First-principles data

[GGA-PBEsol] bismuth oxytelluride in I4/mmm: unit cell volume (10 atoms) = 199.3 Å³
[r²SCAN] Pd5BiAs in P4/mmm: unit cell volume = 119.4 Å³, number of atoms in the cell = 7, volume per atom = 17.05 Å³
[HSE] intermetallic Tl₄Bi in P-3m1: volume of the unit cell (5 atoms) = 152.8 Å³
[r²SCAN] CdHgSeTe in R3m: unit cell volume (hexagonal axes) = 388.6 Å³, number of atoms in the cell = 12
[PET-OMat-S (machine-learned potential)] Zr₄TiNbN₆ (zirconium titanium niobium nitride) in Amm2: cell volume V = 276.6 Å³, number of atoms in the cell = 24
[r²SCAN] KCa₂(HPO₄)(H₂PO₄)₃·2H₂O in P1: unit cell volume = 380.2 Å³, number of formula units Z = 1
[rigid-ion Morse (force field)] ZrSn₂O₆ (zirconium tin oxide) in P-31m: conventional cell volume = 108.7 Å³, number of atoms in the cell = 9
[GGA-PBE] Zr₄CON₂ in Pmmm: unit cell volume = 99.20 Å³, number of formula units Z = 1
[DFT-LDA] silver chromium diselenide in R3m: unit cell volume (hexagonal axes, Z = 3) = 236.8 Å³
[r²SCAN] Sn in Pm-3m: unit cell volume = 28.44 Å³, number of atoms in the cell = 1
[r²SCAN] intermetallic YAgGa in P-6m2: unit cell volume (Z = 2) = 126.2 Å³, volume per atom = 21.03 Å³
[r²SCAN] ZrTi2Mo in P4/mmm: volume of the unit cell = 72.29 Å³, number of atoms in the cell = 4
[SevenNet-0 (machine-learned potential)] intermetallic Cu₃IrIn₈ in Pm-3m: unit cell volume = 262.0 Å³, number of formula units Z = 1
[SevenNet-0+D3(BJ) (machine-learned potential)] rhombohedral potassium niobium oxide: unit cell volume (hexagonal axes, 15 atoms) = 200.2 Å³, volume per atom = 13.35 Å³
[r²SCAN] InCaGeH in P3m1: unit-cell volume = 81.38 Å³, number of atoms in the cell = 4
[OFR2] Hf₃Sb₂ (hafnium antimonide) in R-3m: cell volume (hexagonal axes, 30 atoms) = 704.3 Å³, volume per atom = 23.48 Å³
[GGA-PBEsol] BaCu2O2 in I41/amd: volume of the conventional unit cell (Z = 4) = 320.8 Å³
[optB86b-vdW] nickel niobate in Pbcn: cell volume V = 399.6 Å³, number of atoms in the cell = 36
[r²SCAN] Ti2V4TaNbSi8 in Amm2 (remark: doubtful: it relaxed to a cell whose proportions differ from the given one's by over 8%): volume of the unit cell = 450.2 Å³, number of formula units Z = 2, volume per atom = 14.07 Å³
[MACE-MPA-0 (machine-learned potential)] HfTiMoCu in P4mm: conventional cell volume (Z = 1) = 66.18 Å³
[r²SCAN] intermetallic CoNiCu in I4mm: cell volume = 65.42 Å³, number of atoms in the cell = 6
[GGA-PBEsol] intermetallic LaPdCuGa in R3m: volume of the conventional unit cell (hexagonal axes) = 235.5 Å³, number of formula units Z = 3
[HSE] cobalt mononitride in F-43m: conventional cell volume = 73.80 Å³, number of formula units Z = 4
[r2SCAN+rVV10] intermetallic Fr₂AgBi in Cmcm: volume of the unit cell = 709.9 Å³, number of atoms in the cell = 16
[GGA-PBEsol] Cu₈GaGe₂ (copper gallium germanide) in Immm: conventional cell volume = 279.0 Å³, number of formula units Z = 2
[SCAN] rock-salt scandium mononitride in Fm-3m: unit cell volume = 90.74 Å³, number of formula units Z = 4
[GGA-PBEsol] W3ReGeAs5 in Cm: cell volume V = 337.0 Å³, number of formula units Z = 2, volume per atom = 16.85 Å³
[SevenNet-0 (machine-learned potential)] Y₂CuS₄ (yttrium copper sulfide) in I4/mmm: conventional cell volume = 285.3 Å³, number of atoms in the cell = 14
[GGA-PBE] K₂Be₂AsBi in P-6m2: unit-cell volume (6 atoms) = 160.1 Å³
[MACE-MPA-0 (machine-learned potential)] Mg₄CdSnS₆ (magnesium cadmium tin sulfide) in P2/m: conventional cell volume = 234.9 Å³, number of atoms in the cell = 12
[DFT-LDA] P₂Te₅ in C2/m: unit cell volume (Z = 2) = 381.5 Å³, volume per atom = 27.25 Å³
[SevenNet-l3i5 (machine-learned potential)] intermetallic FePdNi in Amm2: conventional cell volume = 151.6 Å³, number of atoms in the cell = 12, volume per atom = 12.63 Å³